## monoclinic Tl2SrV3F12 (C2/m)
r2SCAN+U results
Bader volume averaged over Tl sites: 32.0 Å3
Bader volume averaged over Sr sites: 16.8 Å3
Bader volume averaged over V sites: 8.5 Å3
Bader volume averaged over F sites: 14.4 Å3

## tetragonal DyZrSb (I4/mmm)
r2SCAN+rVV10 results
Bader volume averaged over Dy sites: 19.3 Å3
Bader volume averaged over Zr sites: 20.1 Å3
Bader volume averaged over Sb sites: 35.3 Å3

## triclinic C27H29NO6S (P1)
r2SCAN+rVV10 results
Bader volume averaged over C sites: 9.8 Å3
Bader volume averaged over H sites: 6.4 Å3
Bader volume averaged over O sites: 15.1 Å3
Bader volume averaged over N sites: 13.3 Å3
Bader volume averaged over S sites: 6.8 Å3

## monoclinic SrLaMnSbO6 (Pc)
r2SCAN+U results
Bader volume averaged over Sr sites: 16.0 Å3
Bader volume averaged over La sites: 18.2 Å3
Bader volume averaged over Mn sites: 9.5 Å3
Bader volume averaged over Sb sites: 8.8 Å3
Bader volume averaged over O sites: 13.4 Å3

## NbFe4Pt5 (P4/mmm)
r2SCAN results
Bader volume averaged over Nb sites: 12.7 Å3
Bader volume averaged over Fe sites: 10.2 Å3
Bader volume averaged over Pt sites: 18.1 Å3

## triclinic C13H11N3O2Os (P-1)
r2SCAN+rVV10 results
Bader volume averaged over Os sites: 13.7 Å3
Bader volume averaged over C sites: 10.0 Å3
Bader volume averaged over O sites: 19.8 Å3
Bader volume averaged over N sites: 11.6 Å3
Bader volume averaged over H sites: 6.6 Å3

## orthorhombic TcP4 (Pbca)
r2SCAN results
Bader volume averaged over Tc sites: 14.9 Å3
Bader volume averaged over P sites: 15.9 Å3

## monoclinic BaIn2As2 (P21/m)
r2SCAN+rVV10 results
Bader volume averaged over Ba sites: 28.3 Å3
Bader volume averaged over In sites: 25.5 Å3
Bader volume averaged over As sites: 33.3 Å3